First-principles data

[r²SCAN] Ag2BaGeS4 (space group I-42m, #121): conventional cell volume (16 atoms) = 379.5 Å³, volume per atom = 23.72 Å³
[PET-OMat-S (machine-learned potential)] HgPbZn2Te4 (space group C2/m, #12): conventional cell volume = 448.0 Å³, number of atoms in the cell = 16